Calculations on SbSeBr (antimony selenobromide) [P3m1] with r2SCAN+D3(BJ) yield a cell volume V of 89.46 Å³ and a number of formula units Z of 1.
With DFT (r2SCAN), we obtain for Fe3Ga [Pm-3n] a unit-cell volume (8 atoms) of 97.94 Å³.
Calculations on Lu2ScAlO6 [P4/mmm] with DFT (PBEsol) yield a volume of the unit cell (10 atoms) of 110.2 Å³.
Calculations on CsIF6 (cesium hexafluoroiodate(V)) [R-3] with PET-MAD-S 1.6 (machine-learned potential) yield a unit cell volume (hexagonal axes) of 450.6 Å³ and a number of atoms in the cell of 24.